Computed values

Ga<sub>2</sub>H<sub>2</sub>O<sub>7</sub>Sr<sub>3</sub> (C2/m, #12), no spin by r²SCAN+rVV10 => volume 11.7 Å³ per atom
Cr<sub>2</sub>O<sub>6</sub>RbY (P4/mmm, #123), -1.2% uniaxial strain along [100] by DFT (PBE) => density of states at the Fermi level 0.352 states/eV per atom, spin polarisation near the Fermi level 100 %, largest spin moment on one atom 1.604 μB, energy relative to the unstrained cell 0.978 meV/atom, uniaxial stress, positive in tension -2.343 GPa
zinc-blende GaP (F-43m), +1.6% biaxial strain in the (001) plane by PET-OMAD-S (machine-learned potential) => mean lattice thermal conductivity at 300 K 93.31 W/(m K), lattice thermal conductivity across the c axis at 300 K 95.00 W/(m K), lattice thermal conductivity along the c axis at 300 K 89.92 W/(m K), mean lattice thermal conductivity at 300 K with a single isotope of each element 102.9 W/(m K) [measured: unstrained GaP (F-43m): thermal conductivity 0.8 W/(cm K); unstrained GaP (zincblende, F-43m): thermal conductivity 77 W/(m K) (298 K), thermal conductivity 0.8 W/(cm K) (300 K)]
NbZr2HfO8 (P-4m2), ε_biax = +3% in the (110) plane, all other strains zero by DFT (PBEsol) (remark: doubtful) => density of states within about 0.4 eV of the Fermi level 0.253 states/eV per atom